Calculated properties

Formula & Space group & Theory & Longitudinal modulus, as AMSET was given it [GPa] \\
\hline
LaPN2 & C2/c & strained cells' stresses (r2SCAN) & 124 \\